CdGa4As4S (No. 82), temperature: 300 by r²SCAN+rVV10 -> lattice thermal conductivity along the most conductive direction at room temperature (BTE, r2SCAN) 7.10 W/(m K), κ_L (avg., isotopically pure, 300 K, r2SCAN-BTE) 7.05 W/(m K), 4-phonon to total scattering rate ratio for heat-carrying modes (phonon BTE, r2SCAN, 300 K) 8.5 %, phonon mean free path at 50% cumulative lattice thermal conductivity at room temperature (BTE, r2SCAN) 164.8 nm, κ_lat along the a axis at room temperature from the phonon Boltzmann equation in r2SCAN 7.10 W/(m K), κ_ph(300 K) parallel to b from the Peierls–Boltzmann equation at the r²SCAN level 7.10 W/(m K)